Simulation summary

With DFT (r2SCAN), we obtain for YBe₂B₄O₈(BO₃) [Pna2₁] a mean Bader charge on yttrium atoms of 2.35 e, a mean Bader charge on beryllium atoms of 1.76 e, a mean Bader charge on boron atoms of 2.43 e and a mean Bader charge on oxygen atoms of -1.64 e. With r²SCAN+rVV10, we obtain for Sn3AsSe2 [I4/mmm] a mean Bader charge on tin atoms of 0.85 e, a mean Bader charge on arsenic atoms of -0.78 e and a mean Bader charge on selenium atoms of -0.89 e. Calculations on La₂NbIr₄Si₃ [P4̄m2] with DFT (r2SCAN) yield a mean Bader charge on lanthanum atoms of 1.58 e, a mean Bader charge on niobium atoms of 1.20 e, a mean Bader charge on iridium atoms of -1.56 e and a mean Bader charge on silicon atoms of 0.64 e. With DFT (r2SCAN), we obtain for BaMgZn₂Al₂ [P3̄m1] a mean Bader charge on barium atoms of 1.15 e, a mean Bader charge on magnesium atoms of 1.55 e, a mean Bader charge on zinc atoms of -1.40 e and a mean Bader charge on aluminum atoms of 0.05 e. With DFT (r2SCAN), we obtain for FeHC5O4 [C2/m] a mean Bader charge on iron atoms of 1.61 e, a mean Bader charge on hydrogen atoms of 0.11 e, a mean Bader charge on carbon atoms of 0.68 e and a mean Bader charge on oxygen atoms of -1.27 e. With r²SCAN+rVV10, we obtain for Ba3La4Te8 [C2/m] a mean Bader charge on barium atoms of 1.33 e, a mean Bader charge on lanthanum atoms of 1.67 e and a mean Bader charge on tellurium atoms of -1.33 e. With DFT (r2SCAN), we obtain for Sc5TiRu6 [Cmmm] a mean Bader charge on scandium atoms of 1.48 e, a mean Bader charge on titanium atoms of 1.39 e and a mean Bader charge on ruthenium atoms of -1.46 e. With r²SCAN+rVV10, we obtain for C₂₂H₁₈CdN₈O₈ [P1̄] a mean Bader charge on cadmium atoms of 1.33 e, a mean Bader charge on carbon atoms of 0.37 e, a mean Bader charge on oxygen atoms of -0.74 e, a mean Bader charge on nitrogen atoms of -0.78 e and a mean Bader charge on hydrogen atoms of 0.15 e. Calculations on BiFe(SeO₃)₃ [P2₁2₁2₁] with r²SCAN+U yield a mean Bader charge on bismuth atoms of 2.09 e, a mean Bader charge on iron atoms of 2.00 e, a mean Bader charge on selenium atoms of 2.10 e and a mean Bader charge on oxygen atoms of -1.16 e. With DFT (r2SCAN), we obtain for Nb₄GaAlC₂ [P6̄m2] a mean Bader charge on niobium atoms of 1.17 e, a mean Bader charge on gallium atoms of -0.67 e, a mean Bader charge on aluminum atoms of -0.29 e and a mean Bader charge on carbon atoms of -1.85 e. With r²SCAN+U, we obtain for Mg2CrWO6 [P1] a mean Bader charge on magnesium atoms of 1.76 e, a mean Bader charge on chromium atoms of 1.89 e, a mean Bader charge on tungsten atoms of 2.88 e and a mean Bader charge on oxygen atoms of -1.38 e. With DFT (r2SCAN), we obtain for Ba₂SrRhO₆ [Fm3̄m] a mean Bader charge on barium atoms of 1.61 e, a mean Bader charge on strontium atoms of 1.56 e, a mean Bader charge on rhodium atoms of 2.05 e and a mean Bader charge on oxygen atoms of -1.14 e. With DFT (r2SCAN), we obtain for Sc₅HfZn₆ [Cmmm] a mean Bader charge on scandium atoms of 1.44 e, a mean Bader charge on hafnium atoms of 1.03 e and a mean Bader charge on zinc atoms of -1.37 e. With DFT (r2SCAN), we obtain for Sc₄InC₂Bi [P6̄m2] a mean Bader charge on scandium atoms of 1.64 e, a mean Bader charge on indium atoms of -1.11 e, a mean Bader charge on carbon atoms of -2.26 e and a mean Bader charge on bismuth atoms of -0.91 e. With DFT (r2SCAN), we obtain for Zr₅Fe₄Ag [P4/mmm] a mean Bader charge on zirconium atoms of 1.23 e, a mean Bader charge on iron atoms of -1.26 e and a mean Bader charge on silver atoms of -1.07 e. Calculations on YSc₄Se₅ [Immm] with DFT (r2SCAN) yield a mean Bader charge on yttrium atoms of 1.69 e, a mean Bader charge on scandium atoms of 1.57 e and a mean Bader charge on selenium atoms of -1.60 e.